DFT results

beta-molybdenum digermanide (I4/mmm), -2.4% (100) biaxial strain | r²SCAN | density of electronic states g(E) within roughly 0.2 eV on either side of the Fermi level: 0.141 states/eV per atom | total energy per atom referenced to zero strain: 23.16 meV per atom | half-trace of the in-plane stress tensor (compression negative): -10.50 GPa
niobium(IV) selenide (NbSe₂) (P6₃/mmc) | r²SCAN+SOC | density of electronic states g(E) within roughly 0.2 eV on either side of the Fermi level: 0.640 states/eV per atom
Zr2N (I41/amd), +4.5% biaxial strain in the (001) plane | LDA | density of electronic states g(E) within roughly 0.2 eV on either side of the Fermi level: 0.569 states/eV per atom | total energy per atom referenced to zero strain: 65.83 meV per atom | half-trace of the in-plane stress tensor (compression negative): 13.20 GPa
Y₃Pd₂Ga₃Ge (101̄0) (P6̄2m), 6.4 Å thick | PBEsol | density of electronic states g(E) within roughly 0.2 eV on either side of the Fermi level: 0.653 states/eV per atom
BaSrCo₄C₄ (I422), using the SrCaCo₄C₄ cell parameters | HSE06 | density of electronic states g(E) within roughly 0.2 eV on either side of the Fermi level: 0.353 states/eV per atom
TaSn2S4Se2 (C2/m) | r²SCAN+rVV10 | density of electronic states g(E) within roughly 0.2 eV on either side of the Fermi level: 0.247 states/eV per atom
Ta₃W₂Ru (P4/mmm) | SOGGA11 | density of electronic states g(E) within roughly 0.2 eV on either side of the Fermi level: 0.544 states/eV per atom
WSn₄C₅ (P3m1) | rSCAN | density of electronic states g(E) within roughly 0.2 eV on either side of the Fermi level: 0.216 states/eV per atom